{"compound": "zinc-blende InP", "space_group": "No. 216", "system": "S_P", "method": "r²SCAN+rVV10 with HSE06 band edges", "remark": "further charges may be stable", "transition level ε(+/0) measured from the VBM [eV]": 1.41, "donor ionization energy (+/0) [eV]": 0.01, "experiment": "InP (F-43m): defect level below the conduction band 7 meV (for S, donor)"}
{"compound": "O1-NiO2", "space_group": "P-3m1", "system": "Cl on O's site", "method": "r²SCAN+rVV10 with HSE06 band edges", "transition level ε(+/0) measured from the VBM [eV]": 1.67, "donor ionization energy (+/0) [eV]": 0.81, "acceptor ionization energy (0/−) [eV]": 2.09, "transition level ε(0/−) measured down from the CBM [eV]": 0.39}
{"compound": "Sc2Mo3O12", "space_group": "Pbcn", "system": "interstitial Sc", "method": "HSE", "transition level ε(3+/2+) measured from the VBM [eV]": 3.26, "transition level ε(3+/2+) measured down from the CBM [eV]": 1.88}
{"compound": "HfZrO4", "space_group": "No. 7", "system": "Vac_Zr, ordered alloy", "method": "HSE", "remark": "the host may rearrange around v_Zr(-1); v_Zr can rearrange into a lower defect", "transition level ε(−/2−) measured from the VBM [eV]": 1.84, "transition level ε(−/2−) measured down from the CBM [eV]": 3.74}